DFT results

beta-cristobalite SiO2 (space group Fd-3m, #227) was studied in r2SCAN meta-GGA, where its cell volume V equals 405.7 Å³ and its number of atoms in the cell equals 24.
Within GGA-PBEsol, KYTe2 (space group R-3m, #166) is found to have a cell volume (hexagonal axes) of 409.9 Å³ and a number of formula units Z of 3.